With DFT-r2SCAN, we obtain for Ba₂CuPPd₆ (space group R3̄m, #166) an absorption of a small sphere in water (400 to 700 nm) of 20 μm²/μm³ and an absorption of a small sphere in water (700 to 1350 nm) of 5.6 μm²/μm³.
With DFT-r2SCAN, we obtain for BaCuP₂Zn (space group C2/m, #12) an absorption of a small sphere in water (400 to 700 nm) of 9.5 μm²/μm³ and an absorption of a small sphere in water (700 to 1350 nm) of 8.1 μm²/μm³.
Calculations on AlCo₂La₂Mg₃ (space group Cm, #8) with DFT-r2SCAN yield an absorption of a small sphere in water (400 to 700 nm) of 16 μm²/μm³ and an absorption of a small sphere in water (700 to 1350 nm) of 6.4 μm²/μm³.
With DFT-r2SCAN, we obtain for Ni3As2Se2 (space group C2/m) an absorption of a small sphere in water (400 to 700 nm) of 17 μm²/μm³ and an absorption of a small sphere in water (700 to 1350 nm) of 4.0 μm²/μm³.